First-principles data

Within r2SCAN shifted to the HSE06 gap, KCuUS4 [P-1] is found to have a n(0) of 2.88, an ε_inf of 8.30, an index of refraction at 589 nm of 3.35, an optical anisotropy Δn in the long-wavelength limit of 0.725, a double refraction for 589 nm light of 0.956 and a direct absorption onset at α = 1 μm⁻¹ of 1.53 eV. KLiTe [P-6m2] was studied in PBEsol, where its compression modulus equals 19 GPa. The (101) face of MgBeS2 [I-42d] was studied in r2SCAN, where its surface energy σ equals 0.78 J/m2. Within r2SCAN, Ag2HgSiSe2S2 [C2] (remark: signs depend on the cell's orientation) is found to have a NLO coefficient d23 of -60.2 pm/V, a NLO coefficient d22 of -59.1 pm/V, a NLO coefficient d16 of -27.4 pm/V and a NLO coefficient d14 of -24.3 pm/V. Within r2SCAN, CaRh3As2 [C2/m] is found to have a mean atomic volume of 16.8 Å^3/atom. Within r2SCAN, PrOBr [P4/nmm] is found to have an electron–LO-phonon coupling constant α_e of 2.74, a polaronic binding energy of a conduction electron of 106 meV, an electron polaron effective mass of 1.4 m_e and an average LO phonon energy of 37 meV. Within r2SCAN, rhombohedral Y2Fe17N3 [R-3m] is found to have a compression modulus of 154 GPa. A neutral vacancy on the nickel sublattice (V_{Ni}) in Ti2Ni [Fd-3m] (Ni-rich limit) was studied in r2SCAN, where its ΔE_f without atomic relaxation equals 2.45 eV. FePd5Zn4 [P4/mmm] was studied in r2SCAN, where its slope of ln(magnetic moment) vs. ln(volume) equals 0.28 and its inverse volume compressibility equals 160 GPa. Within r2SCAN+rVV10, RbAl(NH2)4 [P4/n] is found to have an absolute value of eQV_zz/h at the aluminum nucleus of 2.74 MHz, a highest pure quadrupole resonance frequency of aluminum of 0.823 MHz, an electric field gradient V_zz at N of -6.73 ×10²¹ V/m², a η of the EFG at N of 0.74, an absolute value of eQV_zz/h at the nitrogen nucleus of 3.32 MHz and a highest pure quadrupole resonance frequency of nitrogen of 3.10 MHz. RhPtCuIn [F-43m] was studied in r2SCAN, where its elastic modulus c11 equals 224 GPa, its elastic modulus c12 equals 171 GPa and its elastic modulus c44 equals 94.4 GPa. BaO [P42/mnm] was studied in PET-OMAD-S (machine-learned potential), where its mean atomic volume equals 26.8 Å^3/atom.